## Sc2Cl3 in P6322
r²SCAN results
remark: the magnetic order is undecided
net moment: 0.01 μB per formula unit

## Hf2HgC in P63/mmc
r2SCAN+rVV10 results
net moment: 0.00 μB per formula unit

## BaPb3 in R-3m
r²SCAN results
net moment: 0.00 μB per formula unit

## Y2PCl2 in R-3m
rev-vdW-DF2 results
net moment: 0.00 μB per formula unit

## NaRuAs in P4/nmm
r²SCAN results
net moment: 0.00 μB per formula unit

## BiRhSe in P213
r2SCAN+rVV10 results
net moment: 0.00 μB per formula unit

## NbSe3 in P21/m
rVV10 results
net moment: 0.00 μB per formula unit

## BaSrPdH4 in Pnma
r²SCAN results
net moment: 0.00 μB per formula unit

## Na2NiV3O10 in Pm
PBE+U results
remark: another spin order may be lower
net moment: 2.99 μB per formula unit

## Al4GeP3 in P-4m2
PBEsol results
net moment: 0.00 μB per formula unit

## CaMnSe2 in I41/amd
BLYP results
net moment: 0.00 μB per formula unit

## MnSn2 in I4/mcm
optB86b-vdW results
remark: in its own antiferromagnetic order
net moment: 0.00 μB per formula unit

## Co3NiCu3Hg in P-6m2
PBE results
remark: another spin order may be lower
net moment: 4.91 μB per formula unit

## FeCo2Pt in P2/m
revTPSS results
remark: another spin order may be lower
net moment: 6.57 μB per formula unit

## P2O3S2 in R3
r²SCAN results
net moment: 0.00 μB per formula unit

## La16CoO16Se3S8 in Cm
r²SCAN results
remark: the magnetic order is undecided
net moment: 0.00 μB per formula unit

## SnB2VO6 in R-3
PBEsol results
remark: other calculations of this phase find no net moment
net moment: 1.0 μB per formula unit

## TlBeCl3 in Pnma
r²SCAN results
net moment: 0.00 μB per formula unit

## Fe2CoMn2Ni in P4mm
HSE06 results
remark: doubtful: it relaxed to a cell whose proportions differ from the given one's by over 8%; another spin order may be lower
net moment: 16.92 μB per formula unit

## LaAgCdAs2 in P3m1
r2SCAN+rVV10 results
net moment: 0.00 μB per formula unit

## In2AsP in I-42d
r²SCAN results
net moment: 0.00 μB per formula unit

## MgInAlSiS6 in P31
r²SCAN results
net moment: 0.00 μB per formula unit

## NbVZn4 in P63/mmc
PBE results
net moment: 0.00 μB per formula unit

## MoSn3 in P42/mnm
PBEsol results
net moment: 0.00 μB per formula unit